Simulation summary

r2SCAN predicts that Co₄Cu₅Ni (P2/m, monoclinic) has a cell volume (Z = 1) of 112.1 Å³.

optB88-vdW predicts that C (carbon) (I4/mmm, tetragonal) has a conventional cell volume of 29.15 Å³ and a number of atoms in the cell of 4.